Calculated properties

We ran PET-OMAD-S (machine-learned potential) on HfGeO4 (space group I41/a) and found that its unit cell volume is 245.3 Å³ and its number of formula units Z is 4.
When GaSi8P (space group R3m) is calculated with r2SCAN, the unit cell volume (hexagonal axes) is 606.0 Å³, the number of atoms in the cell is 30 and the volume per atom is 20.20 Å³.